Simulation summary

Compound  Space group  Theory  Mean ε2 over 800–2500 nm (interband only, no Drude term)
SrNi2P  R-3m  r2SCAN  9.3
cubic Cu (copper)  Im-3m  r2SCAN  0.21